{"compound": "GaSc3O6", "space_group": "R-3", "method": "SevenNet-l3i5 (machine-learned potential)", "cell volume (hexagonal axes) [Å³]": 360.0, "number of atoms in the cell": 30}
{"compound": "Mo2WRh5", "space_group": "Amm2", "method": "HISS+SOC", "unit cell volume (Z = 2) [Å³]": 222.6}
{"compound": "ScGe2", "space_group": "Cmcm", "method": "PBEsol", "volume of the conventional unit cell [Å³]": 213.1, "number of formula units Z": 4}
{"compound": "TlBiHgF6", "space_group": "P-31c", "method": "r²SCAN", "unit cell volume (18 atoms) [Å³]": 366.3, "volume per atom [Å³]": 20.35}
{"compound": "MgCd2ZnTe4", "space_group": "R3m", "method": "r²SCAN", "volume of the conventional unit cell (hexagonal axes) [Å³]": 796.7, "number of atoms in the cell": 24, "volume per atom [Å³]": 33.19}
{"compound": "ZrRh", "space_group": "Cmmm", "method": "PBEsol", "cell volume V [Å³]": 137.8, "number of atoms in the cell": 8}
{"compound": "face-centered cubic Pb", "method": "LDA", "conventional cell volume (4 atoms) [Å³]": 118.8, "volume per atom [Å³]": 29.70}
{"compound": "Ga7AlS8", "space_group": "P3m1", "method": "r2SCAN+rVV10", "cell volume [Å³]": 345.4, "number of formula units Z": 1}
{"compound": "LiAl5Sb5I", "space_group": "R3m", "method": "r2SCAN+rVV10", "volume of the unit cell (hexagonal axes) [Å³]": 1040, "number of atoms in the cell": 36}
{"compound": "KCoFeO4", "space_group": "P1", "method": "r2SCAN+U", "unit cell volume (14 atoms) [Å³]": 200.6}
{"compound": "ZrSn2S6", "space_group": "P-31m", "method": "r2SCAN+rVV10", "cell volume V [Å³]": 210.5, "number of atoms in the cell": 9, "volume per atom [Å³]": 23.39}
{"compound": "Cs3AuSn4", "space_group": "Pmmn", "method": "r²SCAN", "conventional cell volume (16 atoms) [Å³]": 701.8, "volume per atom [Å³]": 43.86}